{"compound": "Tl3AsS4", "space_group": "Pnma", "method": "r²SCAN-L", "unit cell volume (32 atoms) [Å³]": 922.6}
{"compound": "Si₆SnC₂Ge₃", "space_group": "Fmm2", "method": "MACE-MPA-0 (machine-learned potential)", "unit cell volume [Å³]": 887.2, "number of formula units Z": 4, "volume per atom [Å³]": 18.48}